Compound	Space group	System	Theory	Remark	Result
TiNbCr4	F-43m	-	PBEsol+DMFT	-	largest screened d-shell local moment in the paramagnetic phase 0.171 μ_B; max. d-shell μ_inst 1.995 μ_B; ratio of the quasiparticle effective mass to the band mass 1.238
C15 TaV2	Fd-3m	-	PBEsol+DMFT	-	largest screened d-shell local moment in the paramagnetic phase 0.222 μ_B; max. d-shell μ_inst 1.868 μ_B; ratio of the quasiparticle effective mass to the band mass 1.166
MoNbS4	P-6m2	-	PBEsol+DMFT	-	largest screened d-shell local moment in the paramagnetic phase 0.209 μ_B; max. d-shell μ_inst 1.689 μ_B; ratio of the quasiparticle effective mass to the band mass 1.130
PdAu2	R-3m	(11-20) surface, thickness t = 5.7 Å	PBEsol+DMFT	-	largest screened d-shell local moment in the paramagnetic phase 0.042 μ_B; max. d-shell μ_inst 0.643 μ_B; ratio of the quasiparticle effective mass to the band mass 1.058
HfMoSn2S8	C2/m	(010) in-plane biaxial strain of -0.75%	PBEsol+DMFT	-	largest screened d-shell local moment in the paramagnetic phase 1.140 μ_B; max. d-shell μ_inst 2.035 μ_B
Heusler FeCo2Ge	Fm-3m	Mo replacing Fe (Mo_Fe), 1 of 8 replaced	PBEsol+DMFT	-	largest screened d-shell local moment in the paramagnetic phase 2.563 μ_B; max. d-shell μ_inst 2.748 μ_B
VMnFe	P4/nmm	-	PBEsol+DMFT	-	largest screened d-shell local moment in the paramagnetic phase 1.105 μ_B; max. d-shell μ_inst 2.031 μ_B; ratio of the quasiparticle effective mass to the band mass 2.421
MnRh2TeO8	P2/m	neutral Rh vacancy, 24-atom cell	PBEsol+DMFT	-	largest screened d-shell local moment in the paramagnetic phase 2.933 μ_B; max. d-shell μ_inst 3.156 μ_B
YCo2BGe	I4mm	-	PBEsol+DMFT	-	largest screened d-shell local moment in the paramagnetic phase 0.082 μ_B; max. d-shell μ_inst 1.414 μ_B; ratio of the quasiparticle effective mass to the band mass 1.195
Mn3Ga2Al2	C2/m	-	PBEsol+DMFT	-	largest screened d-shell local moment in the paramagnetic phase 2.815 μ_B; max. d-shell μ_inst 3.144 μ_B
Ag2CrO2	-	thin (10-10)-oriented layer, about 10 Å thick, with copper in place of the outermost silver	PBEsol+DMFT	-	largest screened d-shell local moment in the paramagnetic phase 2.881 μ_B; max. d-shell μ_inst 3.038 μ_B
CrCoPt6	P4mm	+2% biaxial strain in the (001) plane, other dimensions held	PBEsol+DMFT	-	largest screened d-shell local moment in the paramagnetic phase 3.636 μ_B; max. d-shell μ_inst 3.858 μ_B
PtNiPb2O6	R3	neutral missing Pt atom (v_Pt), supercell of 40 atoms	PBEsol+DMFT	not the ground state	largest screened d-shell local moment in the paramagnetic phase 1.879 μ_B; max. d-shell μ_inst 1.921 μ_B
Lu4FeZn3	P4/mmm	-	PBEsol+DMFT	-	largest screened d-shell local moment in the paramagnetic phase 0.633 μ_B; max. d-shell μ_inst 1.816 μ_B; ratio of the quasiparticle effective mass to the band mass 1.200
Ta3MnGa2C2	P3m1	Nb replacing Ta (Nb_Ta) (site 2 of 3), 1 of 12 replaced	PBEsol+DMFT	-	largest screened d-shell local moment in the paramagnetic phase 2.134 μ_B; max. d-shell μ_inst 2.754 μ_B
Ru2NiSn3	Cmmm	on the lattice of Fe2NiSn3	PBEsol+DMFT	-	largest screened d-shell local moment in the paramagnetic phase 0.337 μ_B; max. d-shell μ_inst 1.491 μ_B; ratio of the quasiparticle effective mass to the band mass 1.393